First-principles data

Tl3CeSb2Te6 (C2/m, #12)
functional: r2SCAN+rVV10
largest sphere-integrated spin magnetic moment: 1.05 μ_B

La3Co3Cu (Cmcm, #63)
functional: r²SCAN
largest sphere-integrated spin magnetic moment: 1.53 μ_B
energy change from the most favourable altermagnetic order to the most favourable competing order: -112 meV per magnetic atom

SrCoRhAs2 (I-4m2)
functional: r²SCAN
largest sphere-integrated spin magnetic moment: 1.47 μ_B

Cr2Mn4Al3C3 (C2/c, #15)
functional: r²SCAN
largest sphere-integrated spin magnetic moment: 2.67 μ_B
average spin splitting within 1 eV below the valence band maximum: 0.042 eV
splitting between spin-up and spin-down bands averaged over the bottom 1 eV of empty states: 0.038 eV
maximum spin polarisation of the current: 10 %
energy change from the most favourable altermagnetic order to the most favourable competing order: 6.7 meV per magnetic atom